Simulation summary

Calculations on PtAl(110) on Ca₂SnO₄(101) with r2SCAN+rVV10 (remark: this method failed a lab check: work of separation) yield a work of separation of 1.86 J/m².
Calculations on Li₂O(111) on Bi₂O₂Se(101), fit 2 with r2SCAN+rVV10 yield a work of separation of 0.627 J/m², a shortest distance across of 1.93 Å and an interface dipole of -1.28 eV.
With r2SCAN+rVV10, we obtain for CuGaS₂(110) on BeSe(110) a work of separation of 1.40 J/m², a shortest distance across of 2.06 Å and an interface dipole of 0.0281 eV.
Calculations on the Bi(0001)/Zr-ended CaZrO₃(010) interface with r2SCAN+rVV10 (remark: this method failed a lab check: a work of adhesion's change between two substrates) yield a work of separation of 0.420 J/m², a work of adhesion (at most twice the metal's surface energy) of 0.415 J/m² and a contact angle of 70.4 degrees.